According to r2SCAN meta-GGA, a complex of Mg substituting for Si and Cu in an interstitial position in quartz (silica) (P3221, no. 154) (remark: the host may rearrange around Mg_Si–Cu_i(-3); Mg_Si–Cu_i(-3) may not be converged; Mg_Si–Cu_i can rearrange into a lower defect; the host may rearrange around Cu_i(-1)) has a binding energy (positive if they attract) (Mg_Si(-2) + Cu_i(-1) → Mg_Si–Cu_i(-3)) of -0.41 eV.